Crystal	Space group	Functional	Result
rhombohedral Ni₃TeO₆	R3̄, no. 148	r2SCANh	cell volume V (hexagonal axes) 321.6 Å³; number of atoms in the cell 30
Ba3MgSi2O8	P-3m1	DFT (r2SCAN)	cell volume V (Z = 1) 199.1 Å³
beta-NaHSO₄	-	DFT (r2SCAN)	cell volume V (28 atoms) 324.2 Å³
orthorhombic CsCuZrTe₃	Cmcm, no. 63	DFT (r2SCAN)	cell volume V (Z = 4) 790.6 Å³; volume per atom 32.94 Å³